Compound & Space group & Functional & Result \\
\hline
V2Ru & C2/m & DFT (PBEsol) & unit cell volume (Z = 2) 77.79 Å³ \\
monoclinic TiWSiO$_7$ & P2$_1$, #4 & DFT (r2SCAN) & volume of the conventional unit cell (40 atoms) 664.8 Å³ \\
orthorhombic Zr$_2$Ir$_2$GaAl & Amm2, #38 & DFT (r2SCAN) & cell volume V 204.7 Å³; number of atoms in the cell 12 \\
hexagonal RuOs$_2$Ir & P$\bar{6}$m2, #187 & DFT (r2SCAN) & unit-cell volume (4 atoms) 55.68 Å³ \\
rhombohedral CoSnO$_3$ & R$\bar{3}$, #148 & rigid-ion Morse (force field) & volume of the unit cell (hexagonal axes, 30 atoms) 344.7 Å³ \\
tetragonal LaIrSi$_3$ & I4mm, #107 & DFT (r2SCAN) & unit cell volume 181.4 Å³; number of formula units Z 2 \\
rhombohedral Bi$_2$Sb$_2$S$_3$Se$_3$ & R3m, #160 & DFT-LDA & unit-cell volume (hexagonal axes) 747.8 Å³; number of formula units Z 3 \\
wolframite-type FeWO$_4$ & - & DFT (PBEsol) & cell volume 129.6 Å³; number of formula units Z 2 \\